{"compound": "Nb5V", "space_group": "#65", "method": "r2SCAN meta-GGA", "cell volume V [Å³]": 209.6, "number of formula units Z": 2}
{"compound": "Zn13Al3", "space_group": "#187", "method": "r²SCAN+rVV10", "cell volume V (Z = 1) [Å³]": 233.1, "volume per atom [Å³]": 14.57}
{"compound": "CsAgO", "space_group": "#139", "method": "PBE+D4", "cell volume V [Å³]": 663.2, "number of formula units Z": 8}
{"compound": "Sr3Ni2O6", "space_group": "#167", "method": "r²SCAN+U", "cell volume V (hexagonal axes) [Å³]": 839.5, "number of atoms in the cell": 66}
{"compound": "LiLuMg18Se16S4", "space_group": "#83", "method": "r²SCAN+rVV10", "cell volume V [Å³]": 793.6, "number of atoms in the cell": 40}
{"compound": "K2RbYI6", "space_group": "R3", "method": "r²SCAN0", "cell volume V (hexagonal axes, 30 atoms) [Å³]": 1473}
{"compound": "CsCr2F5", "space_group": "#65", "method": "r²SCAN+U", "cell volume V (16 atoms) [Å³]": 249.1}
{"compound": "rutile VO2", "space_group": "P42/mnm", "method": "r2SCAN meta-GGA", "cell volume V (Z = 2) [Å³]": 57.90, "volume per atom [Å³]": 9.650}
{"compound": "Sn12As2P7", "space_group": "#164", "method": "r2SCAN meta-GGA", "cell volume V (21 atoms) [Å³]": 499.2}
{"compound": "VWN2", "space_group": "#25", "method": "PBE+rVV10L", "cell volume V [Å³]": 37.93, "number of atoms in the cell": 4}
{"compound": "Sc2Hf3B2C4", "space_group": "#194", "method": "r2SCAN meta-GGA", "cell volume V (22 atoms) [Å³]": 262.5}
{"compound": "Sr8Pd2In", "space_group": "#12", "method": "r2SCAN meta-GGA", "cell volume V [Å³]": 851.8, "number of atoms in the cell": 22}
{"compound": "HfZr3Si4", "space_group": "#47", "method": "DFT (PBE)", "cell volume V [Å³]": 145.7, "number of atoms in the cell": 8}
{"compound": "VAsO4", "space_group": "I41md", "method": "r2SCAN meta-GGA", "cell volume V [Å³]": 234.2, "number of formula units Z": 4, "volume per atom [Å³]": 9.760}
{"compound": "PbCd2SSe2", "space_group": "#156", "method": "r2SCAN meta-GGA", "cell volume V [Å³]": 144.2, "number of formula units Z": 1}
{"compound": "GaAlAs2", "space_group": "#156", "method": "r²SCAN+D4", "cell volume V [Å³]": 90.31, "number of formula units Z": 1}
{"compound": "HfGe", "space_group": "#225", "method": "r2SCAN meta-GGA", "cell volume V [Å³]": 158.9, "number of atoms in the cell": 8}
{"compound": "α-hexalithium uranate", "method": "B1WC", "cell volume V (hexagonal axes, 39 atoms) [Å³]": 440.8, "volume per atom [Å³]": 11.30}
{"compound": "hafnium monoxide", "space_group": "#221", "method": "r2SCAN meta-GGA", "cell volume V (6 atoms) [Å³]": 82.32, "volume per atom [Å³]": 13.72}
{"compound": "Mg4SnTaN6", "space_group": "#5", "method": "r2SCAN meta-GGA", "cell volume V (24 atoms) [Å³]": 256.6}
{"compound": "Ba2Cu2Ga", "space_group": "#71", "method": "r2SCAN meta-GGA", "cell volume V [Å³]": 275.0, "number of formula units Z": 2}
{"compound": "In4S3", "space_group": "C2/m", "method": "r2SCAN meta-GGA", "cell volume V [Å³]": 781.8, "number of formula units Z": 4, "volume per atom [Å³]": 27.92}
{"compound": "SnGe7", "space_group": "#156", "method": "vdW-DF2", "cell volume V [Å³]": 228.4, "number of atoms in the cell": 8}
{"compound": "Pt5Zn3", "space_group": "Pbam", "method": "HSE03", "cell volume V (16 atoms) [Å³]": 233.6, "volume per atom [Å³]": 14.60}